DFT results

* KAlH$_2$ (#63): r2SCAN bulk/shear modulus ratio 1.64, v$_l$ 4.95 km s⁻¹, transverse elastic wave velocity v$_t$ 2.87 km s⁻¹, v$_m$ 3.19 km s⁻¹, Debye temperature θ$_D$ 354 K, lower limit of lattice thermal conductivity 0.83 W/mK
* PuRuB$_2$ (#62): r2SCAN main component V$_{zz}$ of the EFG tensor at Ru 10.9 ×10²¹ V/m², η$_Q$(Ru) 0.39, Ru quadrupolar coupling constant C$_Q$ (absolute value) 121 MHz, highest NQR transition frequency for Ru 35.4 MHz, main component V$_{zz}$ of the EFG tensor at B 0.36 ×10²¹ V/m², η$_Q$(B) 0.48
* TiWRhAl$_3$ (#38): r²SCAN+SOC (remark: doubtful: it includes the strain energy of another functional's geometry) E$_f$ -0.46 eV atom⁻¹
* C$_8$H$_{15}$N$_3$S (#2): r²SCAN+rVV10 hole mass 17° off the (010) normal 1.1 m0, m* of holes at 16° from the a-axis 5.0 m0
* KCoVSe3 (P21/m): r2SCAN convex hull distance ΔE$_{hull}$ 9 meV/atom, cohesive energy of the solid 3.88 eV atom⁻¹, crystal density 4.56 g/cm³
* Hg$_2$OsCl$_8$ (#12): r²SCAN+rVV10 unsigned on-site spin magnetic moment (Os, w/ SOC) 1.06 μ_B
* GeB$_3$ (#74), holes: HSE06+SOC S (900 K, doping 1e+18 cm⁻³) 767 μV/K, S (900 K, doping 1e+19 cm⁻³) 569 μV/K, S (900 K, doping 1e+20 cm⁻³) 371 μV/K, S (900 K, doping 1e+21 cm⁻³) 180 μV/K
* La$_3$Co$_4$Ni$_{11}$ (#65): PBEsol+DMFT at 600 K with a fixed double counting magnetic-ion PDOS normalized to the total DOS at the poorer DMFT gap edge (0 when the gap is absent or determined by a wide band) 0.00 %